Simulation summary

r2SCAN+rVV10 predicts that SnI₄O₁₂ (P1̄) has a hull distance of 4 meV per atom, an energy of cohesion of 3.14 eV per atom, a density ρ of 5.21 g/cm³ and a spin-orbit-corrected formation energy per atom of -0.562 eV per atom.

AMSET without the carriers' screening of phonons (r2SCAN's bands fitted to HSE06's, with spin-orbit coupling) predicts that beta-In₂CdSe₄ (I4̄) has a polar optical phonon (POP) fraction of intrinsic electron scattering at 900 K of 96 %, an n-type power factor anisotropy at 900 K (AMSET, best-axis peak over worst-axis value at the same doping) of 1.3, a (S²σ)_max along the best-performing axis (n-type, T = 900 K, AMSET) of 5.2 μW/(cm K²), an AMSET n-type conductivity at 900 K for n = 10¹⁹ cm⁻³ of 91 S/cm and a μ_e (n = 10¹⁹ cm⁻³, 900 K, AMSET) of 57 cm²/(V s).

r2SCAN+rVV10 with HSE06 band edges predicts that C2/c Ta2O5(100) on R3m InGaZnO4(11-20) has a VBO (film − the substrate) of -0.593 eV and a CBO (film − the substrate) of 1.11 eV.

r²SCAN gives a (110)-oriented surface of MgGeP₂ (I4̄2d) a surface electron affinity E_ea calculated with a semilocal XC functional of 3.79 eV and a surface ionization potential (semilocal DFT) of 5.52 eV.

r²SCAN predicts that PdCeGe (Pnma) has a PDOS(E_F) of cerium 5d orbitals per eV per atom of Ce of 0.23, a PDOS(E_F) of cerium 4f orbitals per eV per atom of Ce of 1.54, a PDOS(E_F) of palladium 4d orbitals per eV per atom of Pd of 0.11, a PDOS(E_F) of germanium 4s orbitals per eV per atom of Ge of 0.009 and a PDOS(E_F) of germanium 4p orbitals per eV per atom of Ge of 0.22.

HSE06 gives Co₂KS₂ (I4/mmm) a density of states N(E) averaged over approximately E_F ± 0.2 eV of 0.136 states/eV per atom, a spin polarization near the Fermi level of -100 % and a maximum local spin moment of 2.340 μB.

PBEsol gives Nb4Ni3 (P6/mmm) (on the lattice of Nb4Au3) a compression modulus of 79 GPa.

PBEsol gives Sr2TiGeO6 (Fm-3m) a lowest zone-center optical phonon frequency (negative if imaginary) of 35.73 cm-1, an average high-frequency dielectric constant of 5.184, a lattice thermal conductivity at room temperature, averaged over x, y and z of 8.324 W/m·K, a Tr(κ_L)/3 at room temperature with zero isotopic mass variance of 8.379 W/m·K, an orientationally averaged refractive index in the long-wavelength limit of 2.277 and a refractive index difference n_e − n_o of 0.000.

r²SCAN predicts that Sc5TeSe4 (Immm) (remark: metallic, and in good metals electrons carry most of the heat) has a B/G of 2.00, a longitudinal sound velocity of 5.15 km s⁻¹, a sound velocity v_T (shear mode) of 2.82 km s⁻¹, a Debye-averaged speed of sound of 3.15 km s⁻¹, a T_Debye of 337 K and a κ_L,min of 0.78 W/m·K.

r²SCAN predicts that TaSc₄N₅ (Immm) has a visible light transmittance of a 10 nm film of 80 %, a spectral width of the hyperbolic regime of 0.40 eV and an average imaginary part of the interband relative permittivity (800–2500 nm) of 16.

r²SCAN gives Ag2CdGeS3Se (Cm) a compression modulus of 57 GPa.

HSE06 gives SnNbGe2 (Pmc21) a density of states N(E) averaged over approximately E_F ± 0.2 eV of 0.197 states/eV per atom, a G_VRH of 55.16 GPa, a VRH-averaged elastic modulus E of 142.1 GPa, a Poisson's ratio ν_H in the Hill approximation of 0.288, a v_L (polycrystal) of 4.920 km s⁻¹ and a v_t (polycrystal) of 2.685 km s⁻¹.